Simulation summary

a dielectric-dependent hybrid with spin–orbit coupling run on LaxY1−xScO3 (x = 0.5)/SrxPb1−xHfO3 (x = 0.5) heterostructure on a (001) Sr0.5Pb0.5HfO3 substrate finished: hole barrier from the first layer into the second = -0.634 eV, calculated first layer's gap = 6.06 eV, calculated second layer's gap = 4.27 eV
a dielectric-dependent hybrid with spin–orbit coupling run on CaSnO3/LaGaO3 heterostructure on a (001) LSAT substrate finished: hole barrier from the first layer into the second = -0.636 eV, calculated first layer's gap = 5.334 eV, calculated second layer's gap = 5.970 eV
a dielectric-dependent hybrid with spin–orbit coupling run on Ba0.5Pb0.5HfO3/Ba0.5Pb0.5SnO3 on Ba0.5Pb0.5SnO3(001) finished: hole barrier from the first layer into the second = 0.565 eV, calculated first layer's gap = 4.380 eV, calculated second layer's gap = 3.025 eV
a dielectric-dependent hybrid with spin–orbit coupling run on β-(AlxGa1−x)2O3 (x = 0.375)/β-(AlxGa1−x)2O3 (x = 0.25) heterostructure on a (010) β-Al0.75Ga1.25O3 substrate (remark: this method failed a lab check: barrier for holes) finished: hole barrier from the first layer into the second = -0.0505 eV
HSE06 with spin–orbit coupling run on ZnS1−xTex (x = 0.5)/AlAs0.0625P0.75Sb0.1875 heterostructure on a (110) Ge substrate finished: hole barrier from the first layer into the second = -0.169 eV, calculated first layer's gap = 2.200 eV, calculated second layer's gap = 1.597 eV
HSE06 with spin–orbit coupling run on AlxGa1−xN (x = 0.75)/AlxGa1−xN (x = 0.875) heterostructure on a (10−10) AlN substrate (remark: this method failed a lab check: barrier for holes) finished: hole barrier from the first layer into the second = 0.120 eV
a dielectric-dependent hybrid with spin–orbit coupling run on KNbO3/KTaO3 on SrTiO3(001) finished: hole barrier from the first layer into the second = 0.199 eV, calculated first layer's gap = 2.98 eV, calculated second layer's gap = 3.85 eV
HSE06 with spin–orbit coupling run on In0.0625Al0.25Ga0.6875N/Al0.1875Ga0.8125N on GaN(0001) (remark: this method failed a lab check: barrier for holes) finished: hole barrier from the first layer into the second = 3.09e-05 eV
a dielectric-dependent hybrid with spin–orbit coupling run on PbSnO3/PbTiO3 heterostructure on a (001) GdScO3 substrate finished: hole barrier from the first layer into the second = -0.521 eV, calculated first layer's gap = 3.220 eV, calculated second layer's gap = 2.424 eV
HSE06 with spin–orbit coupling run on Ge1−xSnx (x = 0.125)/Si0.65625Ge0.25Sn0.09375 heterostructure on a (001) Ge0.9Sn0.1 substrate finished: hole barrier from the first layer into the second = 0.365 eV, calculated first layer's gap = 0.280 eV
HSE06 with spin–orbit coupling run on InAs0.4375P0.5625/Hg0.3125Cd0.25Mg0.4375S0.75Se0.25 on InP(110) finished: hole barrier from the first layer into the second = 1.118 eV, calculated first layer's gap = 0.919 eV, calculated second layer's gap = 1.964 eV
a dielectric-dependent hybrid with spin–orbit coupling run on β-AlInxGa1−xO3 (x = 0.25)/β-(AlxGa1−x)2O3 (x = 0.375) heterostructure on a (−201) β-Al0.75Ga1.25O3 substrate (remark: this method failed a lab check: barrier for holes) finished: hole barrier from the first layer into the second = 0.121 eV
HSE06 with spin–orbit coupling run on AlxGa1−xN (x = 0.4375)/InxGa1−xN (x = 0.125) heterostructure on a (0001) ZnO substrate (remark: this method failed a lab check: barrier for holes) finished: hole barrier from the first layer into the second = -0.277 eV
HSE06 with spin–orbit coupling run on GaN/AlxGa1−xN (x = 0.4375) heterostructure on a (0001) GaN substrate (remark: this method failed a lab check: barrier for holes) finished: hole barrier from the first layer into the second = 0.290 eV
a dielectric-dependent hybrid with spin–orbit coupling run on KNbxSb1−xO3 (x = 0.75)/BaxPb1−xSnO3 (x = 0.5) heterostructure on a (001) KNb0.75Sb0.25O3 substrate finished: hole barrier from the first layer into the second = -0.247 eV, calculated first layer's gap = 3.199 eV, calculated second layer's gap = 3.160 eV
a dielectric-dependent hybrid with spin–orbit coupling run on La0.5Bi0.5Al0.25Sc0.75O3/BiAlxSc1−xO3 (x = 0.25) heterostructure on a (001) Sr0.5Pb0.5TiO3 substrate finished: hole barrier from the first layer into the second = -0.116 eV, calculated first layer's gap = 3.657 eV, calculated second layer's gap = 3.381 eV